DFT results

PET-OMAD-S (machine-learned potential) run on ordered In0.8Ga0.2Sb [Imm2, no. 44], under biaxial strain of -1.2% in the (001) plane finished: wavenumber of the lowest-lying optical phonon at the Brillouin zone centre (negative if imaginary) = 36.12 cm^-1